First-principles data

With r²SCAN (on a learned potential's structures, which DFT didn't relax again where its forces were small, with any size correction from that potential's own relaxations), we obtain for K2Te2O5 in P21/c (ion: Li, by: interstitial, directions: 1) an interstitial Li migration barrier along the lowest-energy path of 0.47 eV.